DFT results

* indium titanate (In2TiO5) in Pnma: r2SCAN meta-GGA a-axis thermal pressure coefficient at 300 K 3.1 MPa/K, temperature derivative of thermal pressure in the b direction at 300 K 3.6 MPa/K, c-axis thermal pressure coefficient at 300 K 3.6 MPa/K
* MoNi3 in Pmmn: r2SCAN meta-GGA a-axis thermal pressure coefficient at 300 K 6.3 MPa/K, temperature derivative of thermal pressure in the b direction at 300 K 7.2 MPa/K, c-axis thermal pressure coefficient at 300 K 6.2 MPa/K
* BaZrN2 in P4/nmm: r2SCAN meta-GGA a-axis thermal pressure coefficient at 300 K 2.6 MPa/K, temperature derivative of thermal pressure in the b direction at 300 K 2.6 MPa/K, c-axis thermal pressure coefficient at 300 K 2.3 MPa/K
* dihafnium sulfide (Hf2S) in P63/mmc: r2SCAN meta-GGA a-axis thermal pressure coefficient at 300 K 2.5 MPa/K, temperature derivative of thermal pressure in the b direction at 300 K 2.5 MPa/K, c-axis thermal pressure coefficient at 300 K 3.7 MPa/K
* rhombohedral bismuth triselenide: r2SCAN+rVV10 a-axis thermal pressure coefficient at 300 K 1.8 MPa/K, temperature derivative of thermal pressure in the b direction at 300 K 1.8 MPa/K, c-axis thermal pressure coefficient at 300 K 1.1 MPa/K
* tungsten sulfide selenide (WSeS) in P-3m1: r2SCAN+rVV10 a-axis thermal pressure coefficient at 300 K 1.8 MPa/K, temperature derivative of thermal pressure in the b direction at 300 K 1.8 MPa/K, c-axis thermal pressure coefficient at 300 K 0.58 MPa/K
* SrPdSn3 in I4mm: r2SCAN meta-GGA a-axis thermal pressure coefficient at 300 K 2.8 MPa/K, temperature derivative of thermal pressure in the b direction at 300 K 2.8 MPa/K, c-axis thermal pressure coefficient at 300 K 2.7 MPa/K
* ordered Hg0.5Cd0.5Te in P-4m2: r2SCAN+rVV10 a-axis thermal pressure coefficient at 300 K 0.49 MPa/K, temperature derivative of thermal pressure in the b direction at 300 K 0.49 MPa/K, c-axis thermal pressure coefficient at 300 K 0.52 MPa/K
* D019 Fe3Sn: r2SCAN meta-GGA a-axis thermal pressure coefficient at 300 K 5.7 MPa/K, temperature derivative of thermal pressure in the b direction at 300 K 5.7 MPa/K, c-axis thermal pressure coefficient at 300 K 3.8 MPa/K
* Sr5V3O13 in P63/m: r2SCAN meta-GGA a-axis thermal pressure coefficient at 300 K 2.4 MPa/K, temperature derivative of thermal pressure in the b direction at 300 K 2.4 MPa/K, c-axis thermal pressure coefficient at 300 K 2.4 MPa/K
* CaFe2O4-type BaGd2O4: r2SCAN meta-GGA a-axis thermal pressure coefficient at 300 K 3.4 MPa/K, temperature derivative of thermal pressure in the b direction at 300 K 3.7 MPa/K, c-axis thermal pressure coefficient at 300 K 3.3 MPa/K